Computed values

With GGA-PBEsol, we obtain for Sn2GeSi7 (R3m, #160) a conventional cell volume (hexagonal axes) of 687.3 Å³ and a number of formula units Z of 3.

Calculations on WOsIr2 (P2/m) with GGA-PBEsol yield a volume of the conventional unit cell (Z = 2) of 114.7 Å³.

Calculations on AuGaCl4 (Cmmm, #65) with PBE+D3(BJ) yield a volume of the unit cell (12 atoms) of 286.5 Å³ and a volume per atom of 23.87 Å³.

Calculations on WMo3SeS5Te2 (Pm) with SevenNet-l3i5+D3(BJ) (machine-learned potential) yield a unit-cell volume of 230.6 Å³ and a number of formula units Z of 1.

With GGA-PBEsol, we obtain for NiB (Cmcm) a volume of the unit cell of 62.76 Å³ and a number of formula units Z of 4.

Calculations on Ag2SrI4 (C2/m) with MS1 yield a volume of the unit cell (Z = 2) of 581.1 Å³ and a volume per atom of 41.51 Å³.

Calculations on Ni3Au2Cd3 (Pmmm, #47) with r²SCAN yield a cell volume V (Z = 1) of 123.8 Å³.

Calculations on CaCu3Co4O12 (Im-3, #204) with r²SCAN+U yield a unit cell volume (Z = 2) of 356.0 Å³.

Calculations on Bi2OTe2 (P4/nmm, #129) with HSE06+D3 yield a unit cell volume of 265.9 Å³ and a number of formula units Z of 2.

Calculations on Na3AlF6 (I4/mmm) with TPSS yield a unit cell volume (20 atoms) of 294.8 Å³.

Calculations on CoCu (C2/m) with EAM (force field) yield a volume of the conventional unit cell of 91.86 Å³ and a number of atoms in the cell of 8.

With PET-OMat-S (machine-learned potential), we obtain for AlN (P63/mmc) a unit cell volume of 34.43 Å³, a number of formula units Z of 2 and a volume per atom of 8.608 Å³.